DFT results

With r2SCAN+rVV10, we obtain for Br2I4Sn3 (space group Fddd, #70) a density of 4.84 g/cm^3 and an atomization energy per atom of 2.73 eV atom⁻¹.

With DFT (r2SCAN), we obtain for NSnSr (space group P4/nmm, #129) an unscreened Drude plasma energy of 5.08 eV, a minimum principal-axis bare plasma energy ħω_p,min of 1.43 eV, a position of the lowest plasmon resonance of 11.99 eV, a solar absorptance at zero transmittance of 43 % and a width of the hyperbolic frequency range of 1.78 eV.

Calculations on rubidium lanthanum tungstate (space group C2/m, #12) (at T = 600 K) with DFT (r2SCAN) yield a κL of 1.4 W m-1 K-1, a phonon thermal conductivity of the isotopically pure crystal of 1.4 W m-1 K-1, a lattice thermal conductivity at a grain size of 100 nm of 1.2 W m-1 K-1, a lattice thermal diffusivity αL of 0.53 mm²/s, a volumetric heat capacity at constant volume of 2.59 MJ/(m³ K) and a heat-capacity-weighted anharmonic linewidth-to-frequency ratio in percent of 5.2.

With r2SCAN+rVV10 with HSE06 band edges, we obtain for LaBr3(10-11) [P63/m]/GaAs(110) [F-43m], lattice match 3 a hole barrier from LaBr3 into GaAs of -2.54 eV and an electron barrier from GaAs into LaBr3 of 0.555 eV.

With PET-OMat-S (machine-learned potential), we obtain for AgMo2Rh (space group Pmmm, #47) a lowest optical-branch frequency at the BZ center (negative for an imaginary mode) of 100.8 cm^-1.

With vdW-DF-cx, we obtain for Ba2IrZnO6 (space group Fm-3m) (+2% biaxial strain in the (001) plane) (remark: not the ground state) a net magnetization of 0.3 Bohr magnetons per atom.

Calculations on CuMnSrTe3 (space group Cmcm, #63) with r2SCAN+rVV10 yield a shortest Cu–Te distance of 2.59 Å, a shortest Mn–Te distance of 2.85 Å and a shortest Sr–Te distance of 3.38 Å.

Calculations on AlRu3Sc2 (space group Cmmm, #65) with DFT (r2SCAN) yield a Fermi-level density of states of 0.77 per eV per atom.

With DFT (r2SCAN), we obtain for Pb2SSe2Sn (space group Imm2, #44) an E_f of -0.6 eV atom⁻¹.

Calculations on H5K3Pd (space group P4/mbm, #127) with DFT (r2SCAN) yield a band center of the strongest IR absorption of 1554 cm^-1, an intensity of the strongest infrared line of 2166 km/mol, a total infrared absorption intensity of 8097 km/mol and a max. polar LO freq. of 1630 cm^-1.

Calculations on AgAuGa2S4 (space group P2221, #17) (superlattice period 2 + 2) with PET-MAD-S 1.6 (machine-learned potential) yield a mean atomic volume of 22 Å3/atom.

Calculations on OsTm3 (space group Pnma, #62) with DFT (r2SCAN) yield an average Bader volume per Tm atom of 21.1 Å³ and an average Bader volume per Os atom of 36.6 Å³.